KHgScSe<sub>3</sub> in No. 63
functional: r²SCAN+rVV10
unit cell volume: 632.2 Å³
number of formula units Z: 4

CrSn<sub>6</sub>Ge<sub>6</sub>Te<sub>13</sub> in No. 146
functional: r2SCAN meta-GGA
cell volume V (hexagonal axes): 2321 Å³
number of atoms in the cell: 78
volume per atom: 29.76 Å³

TiO2 in Pnma
functional: r2SCAN meta-GGA
unit-cell volume: 196.6 Å³
number of formula units Z: 4

B<sub>3</sub>N<sub>2</sub>Sb in No. 194
functional: DFT-LDA
cell volume: 157.3 Å³
number of formula units Z: 2
volume per atom: 13.11 Å³

RbNa<sub>2</sub> in No. 74
functional: r2SCAN meta-GGA
unit cell volume (Z = 4): 668.5 Å³

Sc<sub>2</sub>HfInC in No. 123
functional: PET-OMat-S (machine-learned potential)
unit cell volume: 93.13 Å³
number of formula units Z: 1

Hg<sub>3</sub>BeS<sub>4</sub> in No. 121
functional: r²SCAN+rVV10
unit cell volume: 353.3 Å³
number of atoms in the cell: 16

CsSrBi in No. 129
functional: PBEsol+D3(BJ)
unit-cell volume: 269.2 Å³
number of atoms in the cell: 6

ErPtIn in No. 189
functional: DFT (PBE)
volume of the conventional unit cell (Z = 3): 194.7 Å³

NaSrTeF in No. 129
functional: r²SCAN+rVV10
volume of the unit cell (Z = 2): 194.9 Å³

NpNi<sub>2</sub>Si<sub>2</sub> in No. 139
functional: r2SCAN meta-GGA
volume of the conventional unit cell: 150.6 Å³
number of atoms in the cell: 10
volume per atom: 15.06 Å³

Co2NiPtN in P4/mmm, no. 123
functional: DFT (PBE)
cell volume V: 55.10 Å³
number of formula units Z: 1
volume per atom: 11.02 Å³

In<sub>3</sub>Al<sub>5</sub>PAs<sub>7</sub> in No. 160
functional: DFT (PBEsol)
unit cell volume (hexagonal axes): 1175 Å³
number of atoms in the cell: 48
volume per atom: 24.48 Å³

NaLaSn2O6 in P4/mmm
functional: MACE-MPA-0 (machine-learned potential)
unit-cell volume: 135.9 Å³
number of formula units Z: 1

Zr31TcN32 in Pm-3m
functional: DFT (PBEsol)
unit cell volume (64 atoms): 750.1 Å³

Pb3Bi2Te2Se4 in R-3m
functional: r²SCAN+rVV10
unit cell volume (hexagonal axes, Z = 3): 1017 Å³

HfAgZn2 in Fm-3m
functional: rSCAN
unit cell volume (Z = 4): 261.3 Å³

Mg<sub>5</sub>Te<sub>4</sub>Se in No. 160
functional: HSE06+D3
volume of the conventional unit cell (hexagonal axes): 706.5 Å³
number of formula units Z: 3
volume per atom: 23.55 Å³

Ni6MoSi6 in P6/mmm
functional: GFN1-xTB (tight binding)
conventional cell volume: 176.6 Å³
number of formula units Z: 1
volume per atom: 13.58 Å³

MoRh in No. 38
functional: r2SCAN meta-GGA
volume of the conventional unit cell: 176.5 Å³
number of atoms in the cell: 12
volume per atom: 14.71 Å³

Li<sub>2</sub>O in No. 225
functional: rigid-ion Morse (force field)
volume of the unit cell (Z = 4): 98.82 Å³

Ca<sub>2</sub>FeAlAsO<sub>3</sub> in No. 129
functional: r2SCAN meta-GGA
unit cell volume (Z = 2): 213.8 Å³
volume per atom: 13.36 Å³

ScHf(CN<sub>2</sub>)<sub>2</sub>N in No. 5
functional: HSE06+D3
cell volume: 431.3 Å³
number of formula units Z: 4

Ba<sub>6</sub>PtAg in No. 5
functional: r2SCAN meta-GGA
unit cell volume (16 atoms): 859.0 Å³

Pt<sub>2</sub>Co<sub>4</sub>AlGa<sub>5</sub> in No. 139
functional: HSE06 hybrid DFT
unit cell volume (24 atoms): 300.3 Å³

HfWRuC in No. 187
functional: r2SCAN meta-GGA
cell volume V (8 atoms): 110.3 Å³
volume per atom: 13.78 Å³

beta-brass (ZnCu) in No. 221
functional: r2SCAN meta-GGA
volume of the unit cell: 24.86 Å³
number of formula units Z: 1

CdSiP<sub>2</sub> in No. 122
functional: HSE06 hybrid DFT
unit cell volume (Z = 4): 339.9 Å³

CaMgAl in No. 189
functional: DFT-LDA
unit cell volume: 217.5 Å³
number of atoms in the cell: 9

ordered Ta<sub>0.5</sub>Nb<sub>0.5</sub>C in No. 166
functional: DFT (PBEsol)
unit cell volume (hexagonal axes, 12 atoms): 131.9 Å³

FeZnPb<sub>2</sub>O<sub>6</sub> in No. 146
functional: DFT (PBEsol)
cell volume (hexagonal axes, Z = 3): 371.8 Å³
volume per atom: 12.39 Å³

Co<sub>3</sub>NiSi<sub>8</sub> in No. 12
functional: GFN1-xTB (tight binding)
unit cell volume: 333.5 Å³
number of atoms in the cell: 24